First-principles data

NbNi3 (space group Pmmn)
functional: DFT-PBEsol
volume of the conventional unit cell (8 atoms): 95.20 Å³
volume per atom: 11.90 Å³

Hf3Ru4Ge4 (space group No. 71)
functional: DFT-PBEsol
cell volume V: 352.2 Å³
number of atoms in the cell: 22

ZrCu (space group No. 221)
functional: PET-OMat-S (machine-learned potential)
volume of the conventional unit cell (Z = 1): 34.80 Å³

Ti5C4N (space group No. 12)
functional: DFT-r2SCAN
cell volume (Z = 2): 199.8 Å³

Ru3PtVSi5 (space group P4mm)
functional: MACE-MPA-0 (machine-learned potential)
unit cell volume: 128.9 Å³
number of atoms in the cell: 10

Nb4Ru3Mo2 (space group No. 164)
functional: DFT-r2SCAN
conventional cell volume (Z = 1): 143.7 Å³

Ir2AlSi (space group No. 225)
functional: DFT-HSE06
cell volume (Z = 4): 211.7 Å³
volume per atom: 13.23 Å³

GeSi7 (space group No. 25)
functional: DFT-r2SCAN
unit-cell volume: 163.2 Å³
number of atoms in the cell: 8

B2NSb (space group No. 160)
functional: DFT-r2SCAN
volume of the unit cell (hexagonal axes): 292.4 Å³
number of formula units Z: 6

BiMg3O5 (space group No. 2)
functional: r2SCAN+rVV10
cell volume V (72 atoms): 799.9 Å³

LiCd3 (space group No. 194)
functional: DFT-r2SCAN
unit cell volume: 156.6 Å³
number of formula units Z: 2
volume per atom: 19.58 Å³

Pd4Au3Al (space group No. 139)
functional: DFT-r2SCAN
unit cell volume (16 atoms): 250.9 Å³
volume per atom: 15.68 Å³

CuAu-ordered GaAlAs2 (space group No. 115)
functional: GFN1-xTB (tight binding)
unit-cell volume (4 atoms): 91.20 Å³

TiSnS2Te2 (space group P3m1)
functional: optPBE-vdW
cell volume: 159.6 Å³
number of formula units Z: 1

gamma-LiFeO2 (space group No. 141)
functional: PBE+U
unit cell volume (Z = 4): 148.8 Å³

ZrTi3B2S2 (space group No. 156)
functional: optB88-vdW
volume of the unit cell: 113.2 Å³
number of atoms in the cell: 8
volume per atom: 14.15 Å³